DFT results

Compound & Symmetry & Method & Remark & Result \\
\hline
Mn$_{2}$FeAs (manganese iron arsenide) & F$\bar{4}$3m, no. 216 & r2SCAN meta-GGA & - & energy above the ground-state hull 253 meV atom⁻¹; cohesive energy 3.52 eV/atom; DOS(E$_{F}$) 0.36 per eV per atom; unenhanced Sommerfeld coefficient γ 3.36 mJ/(mol K²); mass per unit volume 7.75 g/cc \\
Ir-Rh-Ni-Ag compound IrRhNiAg & Cmm2, no. 35 & PBEsol+DMFT & - & γ 23.984 mJ/(mol K²) \\
KNdGeS4 & P21 & r2SCAN+rVV10 & - & isochoric molar heat capacity at 50 K 52.5 J/(mol K); isochoric molar heat capacity at 100 K 102.2 J/(mol K); isochoric molar heat capacity at 200 K 144.9 J/(mol K); isochoric molar heat capacity at 298 K 159.6 J/(mol K); isochoric molar heat capacity at 600 K 170.8 J/(mol K); isochoric molar heat capacity at 1000 K 172.9 J/(mol K) \\
LuCuO$_{3}$ (lutetium copper oxide) & R$\bar{3}$c, no. 167 & PBEsol+DMFT & - & γ 4.405 mJ/(mol K²) \\
K$_{6}$PtF$_{12}$ (potassium platinum fluoride) & R$\bar{3}$, no. 148 & r2SCAN meta-GGA & - & energy above the ground-state hull 64 meV atom⁻¹; cohesive energy 3.45 eV/atom; DOS(E$_{F}$) 0.67 per eV per atom; unenhanced Sommerfeld coefficient γ 30.0 mJ/(mol K²); mass per unit volume 3.03 g/cc; formation energy with SOC -2.336 eV/atom \\
ordered Sc$_{3}$PSe$_{1.5}$S$_{0.5}$ & C2/m, no. 12 & r2SCAN meta-GGA & - & energy above the ground-state hull 15 meV atom⁻¹; cohesive energy 5.35 eV/atom; DOS(E$_{F}$) 0.39 per eV per atom; unenhanced Sommerfeld coefficient γ 5.58 mJ/(mol K²); mass per unit volume 4.28 g/cc \\
TiFeIrAl & F-43m & r2SCAN meta-GGA & - & isochoric molar heat capacity at 50 K 11.2 J/(mol K); isochoric molar heat capacity at 100 K 40.8 J/(mol K); isochoric molar heat capacity at 200 K 75.6 J/(mol K); isochoric molar heat capacity at 298 K 87.6 J/(mol K); isochoric molar heat capacity at 600 K 96.4 J/(mol K); isochoric molar heat capacity at 1000 K 98.4 J/(mol K) \\
Pa$_{2}$NpO$_{6}$ (protactinium neptunium oxide) & P$\bar{3}$m1, no. 164 & r2SCAN+U & - & energy above the ground-state hull 0.0 meV atom⁻¹; DOS(E$_{F}$) 0.31 per eV per atom; unenhanced Sommerfeld coefficient γ 6.57 mJ/(mol K²); mass per unit volume 10.63 g/cc; Fermi-level DOS including spin-orbit effects 0.45 per eV per atom \\
Y2Au6Si3 & P-62m & a learned potential, harmonic, at constant volume, without any electrons' part, on a structure that the potential relaxed and DFT didn't & - & lattice specific heat C$_{v}$ at 298 K (harmonic phonons, ML potential) 256 J/(mol K) \\
Ti4CN3 & Pm-3m & r2SCAN meta-GGA & - & isochoric molar heat capacity at 50 K 6.4 J/(mol K); isochoric molar heat capacity at 100 K 40.0 J/(mol K); isochoric molar heat capacity at 200 K 105.6 J/(mol K); isochoric molar heat capacity at 298 K 143.2 J/(mol K); isochoric molar heat capacity at 600 K 182.4 J/(mol K); isochoric molar heat capacity at 1000 K 192.8 J/(mol K) \\
Sc$_{3}$TiC$_{2}$S$_{2}$ & P3m1, no. 156 & r2SCAN meta-GGA & - & energy above the ground-state hull 98 meV atom⁻¹; cohesive energy 6.22 eV/atom; DOS(E$_{F}$) 0.31 per eV per atom; unenhanced Sommerfeld coefficient γ 5.76 mJ/(mol K²); mass per unit volume 3.87 g/cc \\
La-Y-Mg compound La$_{9}$YMg$_{2}$ & P4/mmm, no. 123 & r2SCAN meta-GGA & - & energy above the ground-state hull 39 meV atom⁻¹; cohesive energy 3.59 eV/atom; DOS(E$_{F}$) 1.17 per eV per atom; unenhanced Sommerfeld coefficient γ 33.1 mJ/(mol K²); mass per unit volume 5.48 g/cc \\
LaIr$_{2}$Si$_{4}$ (lanthanum iridium silicide) & Pnma, no. 62 & r2SCAN meta-GGA & - & energy above the ground-state hull 105 meV atom⁻¹; cohesive energy 6.03 eV/atom; DOS(E$_{F}$) 0.20 per eV per atom; unenhanced Sommerfeld coefficient γ 3.36 mJ/(mol K²); mass per unit volume 9.11 g/cc; formation energy with SOC -0.762 eV/atom \\
amorphous C48H27B25 at 2.213 g/cm³ & - & r2SCAN+rVV10 & a learned potential made the glass; the glass is under strong stress & vibrational entropy (300 K) 0.636 k_B per atom; vibrational zero-point energy 191 meV atom⁻¹ \\
GdCo$_{2}$Si$_{2}$ (gadolinium cobalt silicide) & I4/mmm, no. 139 & r2SCAN meta-GGA & - & energy above the ground-state hull 0.0 meV atom⁻¹; cohesive energy 5.29 eV/atom; DOS(E$_{F}$) 0.40 per eV per atom; unenhanced Sommerfeld coefficient γ 4.75 mJ/(mol K²); mass per unit volume 7.53 g/cc \\
TiCuGeAs & P4/nmm, no. 129 & r2SCAN meta-GGA & - & energy above the ground-state hull 72 meV atom⁻¹; cohesive energy 4.29 eV/atom; DOS(E$_{F}$) 0.21 per eV per atom; unenhanced Sommerfeld coefficient γ 2.00 mJ/(mol K²); mass per unit volume 7.09 g/cc \\
PdAlO$_{2}$ (palladium aluminum oxide) & R$\bar{3}$m, no. 166 & r2SCAN meta-GGA & - & energy above the ground-state hull 0.0 meV atom⁻¹; cohesive energy 5.57 eV/atom; DOS(E$_{F}$) 0.11 per eV per atom; unenhanced Sommerfeld coefficient γ 1.04 mJ/(mol K²); mass per unit volume 6.63 g/cc \\
RhAsS & Pca2$_{1}$, no. 29 & r2SCAN meta-GGA & - & isochoric molar heat capacity at 50 K 8.1 J/(mol K); isochoric molar heat capacity at 100 K 30.9 J/(mol K); isochoric molar heat capacity at 200 K 57.0 J/(mol K); isochoric molar heat capacity at 298 K 65.7 J/(mol K); isochoric molar heat capacity at 600 K 72.3 J/(mol K); isochoric molar heat capacity at 1000 K 73.8 J/(mol K) \\
amorphous HfO$_{2}$-Al$_{2}$O$_{3}$-TiO$_{2}$ (21.2 mol% Al$_{2}$O$_{3}$ and 15.8 mol% TiO$_{2}$, balance HfO$_{2}$) & - & r2SCAN+rVV10 & a learned potential made the glass & vibrational entropy (300 K) 2.10 k_B per atom; vibrational zero-point energy 76.2 meV atom⁻¹ \\
Zr-Fe-Co compound ZrFeCo & Imma, no. 74 & PBEsol+DMFT & - & γ 23.718 mJ/(mol K²) \\
TiCo2Ni & Cmmm & PBEsol+DMFT & - & γ 24.996 mJ/(mol K²) \\
BaCu$_{2}$AlS$_{4}$ (barium copper aluminum sulfide) & I222, no. 23 & r2SCAN meta-GGA & - & energy above the ground-state hull 78 meV atom⁻¹; cohesive energy 4.27 eV/atom; DOS(E$_{F}$) 0.11 per eV per atom; unenhanced Sommerfeld coefficient γ 2.00 mJ/(mol K²); mass per unit volume 3.92 g/cc \\
Y-Ni-Ga compound Y$_{2}$NiGa$_{10}$ & I4/mmm, no. 139 & r2SCAN meta-GGA & - & energy above the ground-state hull 38 meV atom⁻¹; cohesive energy 3.60 eV/atom; DOS(E$_{F}$) 0.20 per eV per atom; unenhanced Sommerfeld coefficient γ 6.1 mJ/(mol K²); mass per unit volume 6.58 g/cc \\
Nb-Ni compound NbNi & P4/mmm, no. 123 & PBEsol+DMFT & - & γ 5.624 mJ/(mol K²) \\
Sc-Hf-Ga compound ScHf$_{2}$Ga$_{2}$ & P4/mbm, no. 127 & r2SCAN meta-GGA & - & energy above the ground-state hull 55 meV atom⁻¹; cohesive energy 5.00 eV/atom; DOS(E$_{F}$) 0.69 per eV per atom; unenhanced Sommerfeld coefficient γ 8.15 mJ/(mol K²); mass per unit volume 9.26 g/cc; formation energy with SOC -0.516 eV/atom \\
Ta$_{2}$V$_{4}$Ge$_{3}$C$_{3}$ & C2/c, no. 15 & r2SCAN meta-GGA & - & energy above the ground-state hull 10 meV atom⁻¹; cohesive energy 6.29 eV/atom; DOS(E$_{F}$) 0.50 per eV per atom; unenhanced Sommerfeld coefficient γ 14.0 mJ/(mol K²); mass per unit volume 9.04 g/cc; formation energy with SOC -0.530 eV/atom \\
MoPt2 & C2/m & PBEsol+DMFT & - & γ 4.737 mJ/(mol K²) \\
amorphous La60Ta40 oxide & - & r2SCAN+rVV10 & a learned potential made the glass & vibrational entropy (300 K) 2.85 k_B per atom; vibrational zero-point energy 60.2 meV atom⁻¹ \\
Ca-Zn-Ga compound Ca$_{2}$ZnGa & Amm2, no. 38 & r2SCAN meta-GGA & - & energy above the ground-state hull 23 meV atom⁻¹; cohesive energy 2.50 eV/atom; DOS(E$_{F}$) 0.60 per eV per atom; unenhanced Sommerfeld coefficient γ 5.64 mJ/(mol K²); mass per unit volume 3.47 g/cc \\
ordered Mg$_{0.5}$Zn$_{0.5}$Te & Pmn2$_{1}$, no. 31 & r2SCAN+rVV10 & - & lattice vibrational entropy at 50 K 14.0 J/(mol K); lattice vibrational entropy at 100 K 33.0 J/(mol K); lattice vibrational entropy at 200 K 61.0 J/(mol K); lattice vibrational entropy at 298 K 79.4 J/(mol K); lattice vibrational entropy at 600 K 113.4 J/(mol K); lattice vibrational entropy at 1000 K 138.6 J/(mol K) \\
Nb2MoRu & Fm-3m & r2SCAN meta-GGA & - & lowest optical phonon frequency at Γ (imaginary shown as negative) 194.8 cm-1; directionally averaged linear coefficient of thermal expansion (CTE) at 300 K 5.316 ppm/°C; average Grüneisen parameter at 300 K 1.601; isobaric heat capacity at 300 K 94.64 J/(mol K); S_298.15 116.44 J/(mol K) \\
Ag2PdCr2S6 & C2/m & r2SCAN meta-GGA & - & lattice vibrational entropy at 50 K 48 J/(mol K); lattice vibrational entropy at 100 K 113 J/(mol K); lattice vibrational entropy at 200 K 235 J/(mol K); lattice vibrational entropy at 298 K 328 J/(mol K); lattice vibrational entropy at 600 K 507 J/(mol K); lattice vibrational entropy at 1000 K 646 J/(mol K) \\